formula; symmetry; theory; remark; unit-cell volume [Å³]; number of atoms in the cell
monoclinic CoNi3Si4; Pm; GFN1-xTB (tight binding); doubtful: it relaxed to a cell whose proportions differ from the given one's by over 8%; 106.4; 8